{"formula": "YN", "sg": "P63/mmc", "xc": "WC", "volume of the conventional unit cell (4 atoms) [Å³]": 67.38}
{"formula": "In2Cu2PdNiZr2", "sg": "P-4m2", "xc": "DFT (r2SCAN)", "volume of the conventional unit cell (Z = 1) [Å³]": 131.6, "volume per atom [Å³]": 16.45}
{"formula": "Al2PtFe", "sg": "P4/mmm", "xc": "DFT (r2SCAN)", "volume of the conventional unit cell (4 atoms) [Å³]": 51.03}
{"formula": "VZr2B4", "sg": "Immm", "xc": "TM", "volume of the conventional unit cell (Z = 2) [Å³]": 152.4}
{"formula": "trigonal Mg3As2", "xc": "r²SCAN+rVV10", "volume of the conventional unit cell [Å³]": 105.0, "number of formula units Z": 1, "volume per atom [Å³]": 21.00}
{"formula": "AlLaO3", "sg": "P3m1", "xc": "DFT (PBE)", "volume of the conventional unit cell [Å³]": 69.03, "number of atoms in the cell": 5, "volume per atom [Å³]": 13.81}
{"formula": "SnFe3S2", "sg": "P63/mmc", "xc": "DFT (LDA)", "volume of the conventional unit cell [Å³]": 193.2, "number of atoms in the cell": 12}
{"formula": "In2AgAu", "sg": "Pm", "xc": "DFT (r2SCAN)", "volume of the conventional unit cell [Å³]": 84.14, "number of atoms in the cell": 4}
{"formula": "Ca2NH", "sg": "P-3m1", "xc": "SCAN+rVV10", "volume of the conventional unit cell [Å³]": 64.02, "number of atoms in the cell": 4}
{"formula": "ZrScSi2P2", "sg": "P4mm", "xc": "PET-MAD-S 1.6 (machine-learned potential)", "volume of the conventional unit cell [Å³]": 103.8, "number of atoms in the cell": 6}
{"formula": "SnTi3H", "sg": "P63/mmc", "xc": "DFT (r2SCAN)", "volume of the conventional unit cell [Å³]": 144.7, "number of formula units Z": 2}
{"formula": "La3YTi4O12", "sg": "Im-3m", "xc": "DFT (PBEsol)", "volume of the conventional unit cell (Z = 2) [Å³]": 471.4, "volume per atom [Å³]": 11.78}